DFT results

When ordered LiTa0.5Nb0.5O3 (space group R3, #146) (+1.2% [11-20] uniaxial strain) is calculated with PBEsol, the mean electron effective mass is 1.07 m_e.
We ran PBE on KO3Br (space group R3m) and found that its mean electron effective mass is 0.80 m_e.